DFT results

Zr2ON2 [P1] was studied in r2SCAN, where its elastic tensor component C11 equals 356 GPa, its elastic tensor component C12 equals 142 GPa, its elastic tensor component C13 equals 146 GPa, its elastic tensor component C22 equals 343 GPa, its elastic tensor component C23 equals 142 GPa and its elastic tensor component C33 equals 345 GPa.

TaNi2Al5 [I4/mmm] was studied in r2SCAN, where its elastic tensor component C11 equals 281 GPa, its elastic tensor component C12 equals 73.0 GPa, its elastic tensor component C13 equals 108 GPa, its elastic tensor component C33 equals 245 GPa, its elastic tensor component C44 equals 116 GPa and its elastic tensor component C66 equals 89.3 GPa.

Pd2Zn [I4/mmm] was studied in r2SCAN, where its elastic tensor component C11 equals 227 GPa, its elastic tensor component C12 equals 117 GPa, its elastic tensor component C13 equals 153 GPa, its elastic tensor component C33 equals 200 GPa, its elastic tensor component C44 equals 88.0 GPa and its elastic tensor component C66 equals 64.5 GPa.

Sc2AuC [P63/mmc] was studied in r2SCAN, where its elastic tensor component C11 equals 184 GPa, its elastic tensor component C12 equals 72.9 GPa, its elastic tensor component C13 equals 88.7 GPa, its elastic tensor component C33 equals 144 GPa and its elastic tensor component C44 equals 43.4 GPa.

Within r2SCAN, Bi2ScAlO6 [P21/c] is found to have an elastic tensor component C11 of 273 GPa, an elastic tensor component C12 of 157 GPa, an elastic tensor component C13 of 134 GPa, an elastic tensor component C22 of 246 GPa, an elastic tensor component C23 of 120 GPa and an elastic tensor component C33 of 292 GPa.

CaLa3Al8 [R3m] was studied in r2SCAN, where its elastic tensor component C11 equals 128 GPa, its elastic tensor component C12 equals 35.8 GPa, its elastic tensor component C13 equals 37.3 GPa, its elastic tensor component C33 equals 129 GPa, its elastic tensor component C44 equals 47.9 GPa and its elastic tensor component C14 equals 4.2 GPa.

Ti4NbRu5 [P4/mmm] was studied in r2SCAN, where its elastic tensor component C11 equals 418 GPa, its elastic tensor component C12 equals 130 GPa, its elastic tensor component C13 equals 151 GPa, its elastic tensor component C33 equals 416 GPa, its elastic tensor component C44 equals 92.0 GPa and its elastic tensor component C66 equals 94.3 GPa.

Cu3PSe2S2 [Pmn21] was studied in r2SCAN, where its elastic tensor component C11 equals 120 GPa, its elastic tensor component C12 equals 60.4 GPa, its elastic tensor component C13 equals 43.3 GPa, its elastic tensor component C22 equals 126 GPa, its elastic tensor component C23 equals 50.4 GPa and its elastic tensor component C33 equals 160 GPa.

Within r2SCAN, BaMg5Si3 [Cmcm] is found to have an elastic tensor component C44 of 32.8 GPa, an elastic tensor component C55 of 52.7 GPa and an elastic tensor component C66 of 18.9 GPa.

Within r2SCAN, La2NiAu2 [C2/m] is found to have an elastic tensor component C11 of 99.1 GPa, an elastic tensor component C12 of 61.8 GPa, an elastic tensor component C13 of 65.2 GPa, an elastic tensor component C22 of 103 GPa, an elastic tensor component C23 of 63.9 GPa and an elastic tensor component C33 of 103 GPa.

Within r²SCAN+rVV10, C16H16CdN6O8 [P-1] is found to have an elastic tensor component C44 of 25.1 GPa, an elastic tensor component C55 of 9.6 GPa, an elastic tensor component C66 of 4.2 GPa, an elastic tensor component C14 of 3.5 GPa, an elastic tensor component C15 of -0.2 GPa and an elastic tensor component C16 of 0.1 GPa.

Rh2Ga5 [C2/c] was studied in r2SCAN, where its elastic tensor component C44 equals 66.4 GPa, its elastic tensor component C55 equals 71.6 GPa, its elastic tensor component C66 equals 56.1 GPa, its elastic tensor component C15 equals 12.0 GPa, its elastic tensor component C25 equals 11.6 GPa and its elastic tensor component C35 equals 44.9 GPa.

Within r2SCAN, Ti5GeSb2 [I4/mcm] is found to have an elastic tensor component C11 of 248 GPa, an elastic tensor component C12 of 95.5 GPa, an elastic tensor component C13 of 68.3 GPa, an elastic tensor component C33 of 215 GPa, an elastic tensor component C44 of 55.8 GPa and an elastic tensor component C66 of 88.7 GPa.

Within r2SCAN, CdZnS2 [I-42d] is found to have an elastic tensor component C11 of 90.1 GPa, an elastic tensor component C12 of 59.6 GPa, an elastic tensor component C13 of 59.1 GPa, an elastic tensor component C33 of 84.4 GPa, an elastic tensor component C44 of 35.9 GPa and an elastic tensor component C66 of 35.2 GPa.

Within r2SCAN, SmGa2 [P6/mmm] is found to have an elastic tensor component C11 of 191 GPa, an elastic tensor component C12 of 52.2 GPa, an elastic tensor component C13 of 33.8 GPa, an elastic tensor component C33 of 123 GPa and an elastic tensor component C44 of 61.4 GPa.

Within r²SCAN+rVV10, RbHgSbSe3 [P21/c] is found to have an elastic tensor component C44 of 16.6 GPa, an elastic tensor component C55 of 12.9 GPa, an elastic tensor component C66 of 9.7 GPa, an elastic tensor component C15 of -6.3 GPa, an elastic tensor component C25 of 0.8 GPa and an elastic tensor component C35 of 3.3 GPa.